Computed values

* tetragonal Be2 Pt3 Zn1 [P4/mmm, tetragonal]: r²SCAN unit cell volume 73.86 Å³, number of formula units Z 1, volume per atom 12.31 Å³
* Al2SbAs [P-4m2]: PET-OMAD-S (machine-learned potential) unit cell volume (4 atoms) 103.6 Å³
* rhombohedral Au5 Sn1 [R32, rhombohedral]: MACE-MPA-0 (machine-learned potential) unit cell volume (hexagonal axes, Z = 3) 342.2 Å³
* Hf4Zr4Ir4Co3Ni [P-43m]: r²SCAN (remark: not the ground state) unit cell volume (Z = 1) 273.0 Å³
* orthorhombic Pd3 Rh1 [Pmmn, orthorhombic]: MACE-MPA-0 (machine-learned potential) unit cell volume 121.5 Å³, number of formula units Z 2
* NaInI4 [I-4]: GGA-PBE unit cell volume 652.3 Å³, number of formula units Z 2
* NaCl-type cadmium telluride: rSCAN unit cell volume (8 atoms) 224.1 Å³
* rhombohedral As1 Cl6 Cs3 [R-3c, rhombohedral]: r²SCAN unit cell volume (hexagonal axes) 2290 Å³, number of atoms in the cell 60
* tetragonal Se4 Ti1 Zr1 [I-4m2, tetragonal]: GGA-PBEsol unit cell volume 282.4 Å³, number of atoms in the cell 12, volume per atom 23.53 Å³
* hexagonal Ca1 Cu6 Gd1 La1 [P-6m2, hexagonal]: PET-OMat-S (machine-learned potential) unit cell volume 178.3 Å³, number of formula units Z 1, volume per atom 19.81 Å³
* trigonal Al3 Ge2 Nb1 O14 Sr3 [P321, trigonal]: GGA-PBEsol unit cell volume 299.1 Å³, number of formula units Z 1
* rhombohedral F6 Mn1 Sn1 [R-3, rhombohedral]: r²SCAN+U unit cell volume (hexagonal axes, Z = 3) 347.3 Å³